DFT results

Within hybrid DFT (HSE06), Ca4GeI4 (C2/m) is found to have a calculated band gap of 1.1 eV.
Within hybrid DFT (HSE06), K2Ti2O3Se2 (C2/m, no. 12) is found to have a calculated band gap of 2.4 eV.
Cd3Nb6O11 (P-3m1, no. 164) (start: r²SCAN) was studied in GW (G0W0@r²SCAN), where its calculated band gap equals 1.0 eV.
KZnInSe3 (Cmcm) was studied in DFT (r2SCAN), where its calculated band gap equals 1.4 eV.
Within hybrid DFT (HSE06), ordered Sn0.125Ge0.125Si0.75 (Pmm2, no. 25) (shear strain of +1.5% between the [010] and [001] directions) is found to have a calculated band gap of 0.8 eV.
Within r²SCAN+rVV10, BaAcON (Pca21, no. 29) is found to have a calculated band gap of 0.7 eV.
Within hybrid DFT (HSE06), CuMnCrS4 (Imma) is found to have a calculated band gap of 0.0 eV.
Within rVV10, InSe2 (C2/m, no. 12) is found to have a calculated band gap of 0.0 eV.
SrVFeP2 (I-4m2) was studied in hybrid DFT (HSE06) (remark: doubtful), where its calculated band gap equals 0.0 eV.
ordered In0.75Al0.25P0.75As0.25 (Cm, no. 8) was studied in HISS, where its calculated band gap equals 2.0 eV.
SrAg6In2 (P4/mmm, no. 123) was studied in DFT (r2SCAN), where its calculated band gap equals 0.0 eV.
ordered Sn0.75Ge0.25S0.5Se1.5 (P3m1, no. 156) (-0.8% (0001) biaxial strain) was studied in DFT (LDA), where its calculated band gap equals 0.0 eV.
BaMoO4 (P21/m, no. 11) was studied in hybrid DFT (HSE06), where its calculated band gap equals 5.6 eV. In experiments on BaMoO4 (scheelite, I41/a), the optical gap is 4.47 eV (powder, ball-milled 30 min at 850 rpm, crystallite size 27 nm, UV-Vis absorption).
MoCo3Al2 (P4/mmm, no. 123) was studied in DFT (r2SCAN), where its calculated band gap equals 0.0 eV.
TaCoRu (P63/mmc, no. 194) was studied in HISS, where its calculated band gap equals 0.0 eV.
Magnéli phase Ti4O7 (structure from r2SCAN with a Hubbard U correction) was studied in PBE0, where its calculated band gap equals 2.0 eV. Measurements on Ti4O7 (phase not stated) find an optical gap of 0.25 eV (low-temperature phase, approximate, optical absorption onset).
A two-dimensional structure of Pb2Bi2S5 (untwisted bilayer, S over a subsurface S site of the other layer) was studied in hybrid DFT (HSE06), where its calculated band gap equals 1.3 eV.
Within hybrid DFT (HSE06), Ti6O (P-31m) (-2% biaxial strain in the (11-20) plane) is found to have a calculated band gap of 0.0 eV.
CsKPbBr4 (I4mm) was studied in hybrid DFT (HSE06), where its calculated band gap equals 2.9 eV.
Within RS-DDH, CaC4Se4 (I41/amd, no. 141) is found to have a calculated band gap of 1.9 eV.
Nb6RuZn (Pm-3, no. 200) was studied in DFT (r2SCAN), where its calculated band gap equals 0.0 eV.
BaCe2O2N2 (R-3m, no. 166) was studied in hybrid DFT (HSE06), where its calculated band gap equals 2.0 eV.
Cu2Ti3Nb2O12 (C2) was studied in hybrid DFT (HSE06), where its calculated band gap equals 2.0 eV.
GeO2 (Pbca, no. 61) (using the TiO2 cell parameters) was studied in DFT (r2SCAN), where its calculated band gap equals 1.7 eV. When unstrained GeO2 (amorphous) is measured, the optical gap is 5.6 eV (absorption edge, fused glass).
Mg5Al2Te8 (I-4m2, no. 119) was studied in hybrid DFT (HSE06), where its calculated band gap equals 2.3 eV.
Within hybrid DFT (HSE06), CaOF (C2/m, no. 12) is found to have a calculated band gap of 5.8 eV.
CaNiFeO(PO4)2 (Pnma) was studied in hybrid DFT (HSE06), where its calculated band gap equals 1.7 eV.
Rb2SnHg2Te4 (C2/m, no. 12) was studied in MS0, where its calculated band gap equals 0.3 eV.
Within hybrid DFT (HSE06), ScPSe4 (C2/m) is found to have a calculated band gap of 1.5 eV.
NiV3O8 (P1, no. 1) was studied in r²SCAN+U, where its calculated band gap equals 0.8 eV.
PtIn2 (Fm-3m, no. 225) ([110] axis strained uniaxially by +1.5%) was studied in r²SCAN+SOC, where its calculated band gap equals 0.0 eV.
Within LDA (VWN), MgPbSe2 (P4/mmm, no. 123) is found to have a calculated band gap of 0.0 eV.